| crystal | symmetry | method | result |
|---|---|---|---|
| orthorhombic Ba2Bi3 | Immm, orthorhombic | r2SCAN+rVV10 | percentage change in lattice constant a for a volume change of 1% 0.33; axial strain ε_b (%) at a volume strain of 1% 0.32; percentage change in lattice constant c for a volume change of 1% 0.35 |
| tetragonal ordered In0.75Ga0.25Sb | I-42m, tetragonal | r2SCAN+rVV10 | percentage change in lattice constant a for a volume change of 1% 0.34; percentage change in lattice constant c for a volume change of 1% 0.33 |
| ZrNiAl-type LaPdSn | - | r²SCAN | percentage change in lattice constant a for a volume change of 1% 0.38; percentage change in lattice constant c for a volume change of 1% 0.25 |
| monoclinic SrTi(PO4)2 | C2/c, monoclinic | r²SCAN | percentage change in lattice constant a for a volume change of 1% 0.58; axial strain ε_b (%) at a volume strain of 1% 0.06; percentage change in lattice constant c for a volume change of 1% 0.46 |
| tetragonal TiRh | P4/mmm, tetragonal | r²SCAN | percentage change in lattice constant a for a volume change of 1% 0.35; percentage change in lattice constant c for a volume change of 1% 0.31 |
| CaFe2O4-type BaGd2O4 | - | r²SCAN | percentage change in lattice constant a for a volume change of 1% 0.44; axial strain ε_b (%) at a volume strain of 1% 0.23; percentage change in lattice constant c for a volume change of 1% 0.33 |
| monoclinic Ti6C3N2 | C2/m, monoclinic | r²SCAN | percentage change in lattice constant a for a volume change of 1% 0.34; axial strain ε_b (%) at a volume strain of 1% 0.33; percentage change in lattice constant c for a volume change of 1% 0.33 |
| trigonal HgO | P3221, trigonal | r2SCAN+rVV10 | percentage change in lattice constant a for a volume change of 1% 0.39; percentage change in lattice constant c for a volume change of 1% 0.22 |